| Formula | Symmetry | System | Method | Remark | Result |
|---|---|---|---|---|---|
| Rb4Pa3US12 | Im-3m, cubic | - | r2SCAN+rVV10 | - | E_above_hull 1 meV atom⁻¹; cohesive energy (E_coh) 5.10 eV per atom; D_calc 4.82 g/cm^3; ΔEf with SOC -1.772 eV per atom |
| Al5C3N | P63mc | O on N's site, in the growth that favours it most | r2SCAN with HSE06 band edges | - | defect formation energy at mid-gap 0.36 eV |
| Th3OsH4O4 | P4/mmm, tetragonal | - | r2SCAN+rVV10 | - | D_calc 11.09 g/cm^3; energy relative to competing phases 58 meV atom⁻¹; cohesive energy (E_coh) 6.34 eV per atom; DOS(EF) 0.12 per eV per atom |
| chalcopyrite MgGeP2(110)/trigonal Ho2O2Se(0001) interface | - | - | r2SCAN+rVV10 | - | W_sep 0.709 J/m²; minimum distance across the interface d_min 1.76 Å; interfacial dipole 1.06 eV |
| CoRhSb2 | P-3m1, trigonal | - | r²SCAN | - | elastic constant C11 197 GPa; elastic constant C12 99.1 GPa; elastic constant C13 80.3 GPa; elastic constant C33 220 GPa; elastic constant C44 92.2 GPa; elastic constant C14 9.7 GPa |
| RbCu2I3 | Cmcm | - | r2SCAN+rVV10 | - | volume per atom 33.0 Å^3/atom |
| SrPt4Ag | F-43m | (110) surface, ending in half a plane of Pt over SrPt2Ag | r²SCAN | - | surface relaxation Δz of the outer Pt atoms (relative to the slab center, outward positive) -0.09 Å |
| SrPt2Zn3 | P6/mmm | +1.12% shear strain between [11-20] and [1-100] | PBEsol | - | density of electronic states g(E) within roughly 0.2 eV on either side of the Fermi level 0.346 states/eV per atom; total energy per atom referenced to zero strain 0.311 meV atom⁻¹; shear stress 0.484 GPa |
| CsSbPo2 | P21/c | - | r2SCAN+rVV10 | - | ΔEf -0.50 eV per atom |
| In7GaO12 | C2/c, monoclinic | - | r²SCAN | - | B0 172 GPa |
| Cs3TeF | Pm-3m, cubic | - | r²SCAN | - | lowest optical-branch frequency at the BZ center (negative for an imaginary mode) 34.53 cm⁻¹ |
| Y6N3S2O | C2/m, monoclinic | - | r²SCAN | - | ΔEf -2.23 eV per atom |
| BiNbO4 (bismuth niobate) | P2/c, monoclinic | - | r2SCAN+rVV10 | - | net magnetic moment μ 0.00 Bohr magnetons per atom |
| Ca5(BO3)3F | Cm, monoclinic | Ca vacancy (V_Ca) diffusion, ion charge: 2, path: the easiest | r2SCAN on a learned potential's paths | - | diffusion energy barrier 0.82 eV |
| P63/mcm Zr5Ge3(10-10) on P63/mmc Hf(0001) | - | - | r2SCAN+rVV10 | - | W_sep 3.72 J/m²; minimum distance across the interface d_min 2.78 Å; junction contact potential -0.968 eV |
| Mn5Ru | C2/m | - | r²SCAN | - | Mn 3d electron count per atom (filled states) 5.6; centroid of the occupied Mn 3d PDOS (EF = 0) -3.34 eV; Ru 4d electron count per atom (filled states) 7.7; centroid of the occupied Ru 4d PDOS (EF = 0) -2.41 eV |
| V3MnRu4 | Pmmm | - | r²SCAN | - | G 104 GPa; E 274 GPa; Poisson's coefficient ν 0.32; D_calc 9.46 g/cm^3; bulk modulus (K) 247 GPa; universal anisotropy index A^U 0.19 |
| RuPd2NiSi4 | Pm, monoclinic | - | vdW-DF3-opt1 | - | volume per atom 13.7 Å^3/atom |
| AgBS2 | P21, monoclinic | - | r²SCAN | signs depend on the cell's orientation | EO coefficient r43 -5.48 pm/V; EO coefficient r32 -5.21 pm/V; EO coefficient r22 1.62 pm/V; EO coefficient r12 1.42 pm/V; EO coefficient r63 1.32 pm/V; EO coefficient r61 0.81 pm/V |
| La3Os2O10 | C2/m | - | r²SCAN | - | La 5d electron count per atom (filled states) 1.1; DOS-weighted average of E − E_VBM over occupied La 5d states -3.97 eV; La 4f electron count per atom (filled states) 0.2; DOS-weighted average of E − E_VBM over occupied La 4f states -2.92 eV; Os 5d electron count per atom (filled states) 5.2; DOS-weighted average of E − E_VBM over occupied Os 5d states -5.39 eV |
| Mg6SeS5 | C2/m, monoclinic | - | r²SCAN | - | electron eff. mass (16° off the (100) normal) 0.35 m_0; electron effective mass along b 0.35 m_0; me* at 16° from c 0.35 m_0 |
| Ca2RhAu | P4/mmm, tetragonal | - | r²SCAN | - | Ca-site Vzz -0.17 ×10²¹ V/m²; EFG asymmetry parameter η at the Ca site 0.00; magnitude of the Ca quadrupole coupling constant 0.168 MHz; frequency of the uppermost Ca NQR line 0.036 MHz; Rh-site Vzz 4.44 ×10²¹ V/m²; EFG asymmetry parameter η at the Rh site 0.00 |
| Cs2Y2S3Te | P3m1 | -1.5% biaxial strain in the (0001) plane | HSE06 | - | calculated direct gap Eg,dir 2.252 eV |
| Sr2LuFeO6 | Fm-3m | - | PBEsol | not the ground state | volume per atom 12.5 Å^3/atom |